Computed values

Fe-Co-Ni compound Fe$_3$CoNi in P4mm, no. 99 by HISS (remark: another spin order may be lower) -> total spin moment 11.37 μB/formula unit
Co-Ni-Mn compound CoNiMn$_2$ in P4/mmm, no. 123 by LDA (VWN) -> total magnetic moment 8.68 μB per formula unit